DFT results

Q: What does DFT (r2SCAN) give for Y₅Ta₂O₁₂ (C2/m, No. 12)?
A: The calculated bandgap energy is 0.0 eV.

Q: What does r2SCAN with HSE06 band edges give for an O monovacancy (VO) in Sr₂MgGe₂O₇ (P4̄2₁m, No. 113) (2c site (0, 0.5, 0.82), most favorable growth conditions for this defect) (remark: further charges may be stable)?
A: The E_f(q = +1, EF = E_VBM) is -1.15 eV and the E_f(q = 0, EF = E_VBM) is 0.61 eV.

Q: What does r2SCAN+U give for CaNpTiO₆ (P3̄1c, No. 163)?
A: The Ti quadrupolar coupling constant CQ (absolute value) is 8.81 MHz, the position of the highest-frequency peak in the titanium NQR spectrum is 1.89 MHz, the EFG Vzz (O) is -2.63 ×10²¹ V/m², the asymmetry parameter of the electric field gradient at O is 0.64, the O quadrupolar coupling constant CQ (absolute value) is 1.63 MHz and the position of the highest-frequency peak in the oxygen NQR spectrum is 0.458 MHz.

Task: estimate the DFT (r2SCAN) result for BaAu2In (Pnma).
Answer: interband contribution to ε2 at 3 eV 11 and interband contribution to ε2 at 5 eV 5.3